compound & symmetry & case & functional & remark & result \\
\hline
zinc-blende gallium arsenide & F-43m & Si$_\text{As}$–Mg$_\text{Ga}$ complex & hybrid DFT (HSE06) & - & total spin moment for q = 0 0 Bohr magnetons; total spin moment for q = -1 1 Bohr magnetons; total spin moment for q = -2 0 Bohr magnetons \\
anatase (titanium dioxide) & - & N$_\text{O}$–Mg$_\text{Ti}$ complex & hybrid DFT (HSE06) & Mg_Ti–N_O(+5) has rearranged away from the named sites; Mg_Ti–N_O(+5) may not be converged & total spin moment for q = +5 0 Bohr magnetons \\
bixbyite yttrium oxide & - & v$_\text{O}$–F$_\text{O}$ complex & hybrid DFT (HSE06) & F_O–v_O(-1) has rearranged away from the named sites & total spin moment for q = -1 0 Bohr magnetons \\
α-quartz silica & P3$_2$21 & N$_\text{O}$–Al$_\text{Si}$ complex & hybrid DFT (HSE06) & the host may rearrange around Al_Si–N_O(+2) & total spin moment for q = +2 0 Bohr magnetons \\